1. Mo3SnS4Se4 (space group Pmm2): GFN1-xTB (tight binding) (remark: doubtful: it relaxed to a cell whose proportions differ from the given one's by over 8%) cell volume V (Z = 1) 229.6 Å³, volume per atom 19.13 Å³
2. C<sub>12</sub>H<sub>12</sub>CoN<sub>10</sub>O<sub>2</sub> (space group Aea2): r2SCAN+rVV10 volume of the conventional unit cell 1459 Å³, number of atoms in the cell 148